Task: estimate the HSE06 result for the Se_S-Cl_S complex in 2H-molybdenum disulfide (remark: Cl_S–Se_S(0) has its parts in two layers).
Answer: net spin magnetic moment ms at defect charge 0 1 μB

Task: estimate the r2SCAN result for Zr2GaSb3 [P-4m2].
Answer: atomic volume 22.6 Å³ per atom

Q: What does HSE06 give for Ba2MgIrO6 [Fm-3m]?
A: The E_form is -2.08 eV/atom.

Task: estimate the r2SCAN result for quadruple perovskite YCu3Fe4O12 [Im-3].
Answer: E_form -1.58 eV/atom

Task: estimate the HSE06 result for Co5Ir [C2/m, #12].
Answer: computed energy gap 0.00 eV

Q: What does r²SCAN+U+rVV10 give for LiAgMn2Br6 [R3, #146]?
A: The CBM effective mass is 0.34 m_e.

Q: What does r2SCAN give for Ti2TaPt [P42/mmc, #131]?
A: The magnetization M is 0.00 μB/atom.

Q: What does r2SCAN give for Mg3RuIr2Sn3 [P-62m, #189]?
A: The elastic shear modulus is 53.2 GPa, the Young's modulus of elasticity is 140 GPa, the lateral contraction ratio ν is 0.32, the density is 9.47 g/cc, the modulus of hydrostatic compression is 123 GPa and the AU is 0.15.

Task: estimate the HSE06 result for a (33-1)-oriented CdZn2S3 surface [Cc, #9] (terminated by CdZn2S3 over CdZn2S3, from the bulk band edges).
Answer: surface ionisation energy 6.73 eV

Task: estimate the r²SCAN+rVV10 result for CoCr2O4(111) on a MoSe2(0001) substrate.
Answer: minimum interfacial distance 2.64 Å and interface dipole potential 0.426 eV

Q: What does r2SCAN give for La2RhAu3Zn4 [P-4m2, #115]?
A: The atomic volume is 20.0 Å³ per atom.

Task: estimate the r²SCAN and r²SCAN+rVV10 result for BaSr2CaSb2O [I4mm, #107].
Answer: refractive index for light polarized perpendicular to the c axis 2.768 and refractive index nc (E ∥ c) 2.691

Task: estimate the r²SCAN+rVV10 result for C13H11N3O5 [P21, #4].
Answer: effective mass of electrons in the [101] direction 23 m_e and effective electron mass in the b direction 30 m_e

Task: estimate the r²SCAN+rVV10 result for Hg3SnO2F6 [P-3m1, #164].
Answer: Hg 5d electron count per atom (filled states) 9.8, occupied Hg 5d band centre relative to the VBM -4.34 eV, Sn 5s electron count per atom (filled states) 0.5, occupied Sn 5s band centre relative to the VBM -6.87 eV, Sn 5p electron count per atom (filled states) 0.7 and occupied Sn 5p band centre relative to the VBM -4.16 eV

Q: What does r²SCAN+rVV10 give for C10H24AlNO [P-1, #2]?
A: The N 2p electron count per atom (filled states) is 3.0, the occupied N 2p band centre relative to the VBM is -4.75 eV, the H 1s electron count per atom (filled states) is 0.7, the occupied H 1s band centre relative to the VBM is -4.90 eV, the Al 3p electron count per atom (filled states) is 0.9 and the occupied Al 3p band centre relative to the VBM is -3.18 eV.

Q: What does r2SCAN give for Nb3Mn2Ga3 [Immm, #71]?
A: The zz component of the Mn electric-field-gradient tensor in its principal axis system is -0.51 ×10²¹ V/m², the asymmetry parameter of the electric field gradient at Mn is 0.59, the magnitude of the Mn quadrupole coupling constant is 4.10 MHz and the highest-frequency Mn NQR line is 1.16 MHz.